Computed values

At the r2SCAN level, orthorhombic Mo$_{3}$O$_{7}$F$_{2}$ (Ama2, no. 40) shows an atomic volume of 14.1 Å³/atom. At the r2SCAN+rVV10 level, rhombohedral La$_{4}$Y$_{3}$ScSe$_{8}$ (lanthanum yttrium scandium selenide) (R$\bar{3}$m, no. 166) shows a real permittivity ε′ at 633 nm of -2.6 and a dielectric loss factor ε″ at 633 nm wavelength of 2.8. According to optB88-vdW, a neutral Pd vacancy (5-fold site) in Y2Pd3RhGe4 (P-4m2) (40-atom cell) has a mean density of states in a window of roughly ±0.4 eV centred on E$_{F}$ of 0.520 states/eV per atom. At the r2SCAN+rVV10 level, the Pnma FeB (110)/P2$_{1}$/c ZrO$_{2}$ (111) interface shows a minimum distance across the interface d$_{min}$ of 1.86 angstrom and an interface dipole (ID) of 0.30 eV. At the r2SCAN+rVV10 with HSE06 band edges level, K$_{Ba}$ in rhombohedral Ba$_{3}$Al$_{3}$As$_{5}$ (barium aluminum arsenide) (R$\bar{3}$c, no. 167) (12c site at fractional coordinates (0, 0, 0.1), growth optimized for forming this defect) shows a defect formation energy ΔH$_{D}$,q (q = 0, E$_{F}$ = E$_{V}$) of 0.37 eV and a defect formation energy ΔH$_{D}$,q (q = -1, E$_{F}$ = E$_{V}$) of 0.48 eV. At the r2SCAN level, hexagonal Hf$_{12}$TlPbGe$_{4}$C$_{6}$ (P$\bar{6}$, no. 174) shows a bulk modulus B of 155 GPa. At the r2SCAN level, triclinic Rb$_{4}$CdSi$_{2}$O$_{7}$ (P$\bar{1}$, no. 2) shows an E_above_hull of 55 meV/atom, an energy of cohesion of 4.65 eV per atom and a ρ of 3.86 g/cm3. At the r2SCAN level, tetragonal Rb$_{3}$CdH$_{5}$ (rubidium cadmium hydride) (I4/mcm, no. 140) shows an electron effective mass m* of 0.70 m0.